Simulation summary

tetragonal C12H36Cl2MoP4 in I-42m
functional: r2SCAN+rVV10
effective density of valence states at 300 K: 5.5e+20 per cm³
distance to the next valence band of its spin: 1.90 eV
distance to the valence top of the other spin: 0.18 eV